Computed values

crystal  space group  method  total spin moment [μB/formula unit]
tetragonal Mg<sub>3</sub>Hg<sub>2</sub>Se<sub>5</sub>  No. 119  r2SCAN+rVV10  0.00
Ba3Mo2As4  P-43m  DFT-r2SCAN  0.00